DFT results

| compound | space group | system | functional | remark | magnetization M [μB per atom] |
|---|---|---|---|---|---|
| orthorhombic EuIr2Pa | Pmmn | - | r²SCAN | - | 0.00 |
| triclinic BF6Ni | P1 | - | r2SCAN+U | the magnetic order is undecided | 0.12 |
| Sc4CoAu | C2/c | - | r²SCAN | - | 0.00 |
| Ba3LaRh2O9 | P-3m1 | - | r²SCAN | - | 0.20 |
| tetragonal Ge2Mg4Sr | P4_2/mnm | - | r²SCAN | - | 0.00 |
| monoclinic Cl6CsKV | Cm | - | r2SCAN+U+rVV10 | - | 0.11 |
| orthorhombic Nb3SiTe6 | Pnma | - | r2SCAN+rVV10 | the magnetic order is undecided | 0.04 |
| rhombohedral AgCl12Cs4Sb2 | R-3m | - | r2SCAN+rVV10 | - | 0.00 |
| tetragonal Ni2PdPt2Ru | P4/mmm | -2% equibiaxial strain in (001) | LDA | - | 0.18 |
| cubic Cl6Fr2NaU | Fm-3m | - | r2SCAN+U | - | 0.30 |
| chalcopyrite-type BeP2Si | - | - | HSE | - | 0.00 |
| ScAm(BO3)2 | R-3 | - | r²SCAN | - | 0.60 |
| rhombohedral Cs2F6MgMn | R3m | - | r2SCAN+U | - | 0.00 |
| cubic Se7TeZn8 | F-43m | - | r²SCAN | - | 0.00 |
| orthorhombic AsCrS | Pca2_1 | - | r²SCAN | - | 1.00 |
| tetragonal Al2Ni9Zr | P4/mmm | - | r²SCAN | - | 0.13 |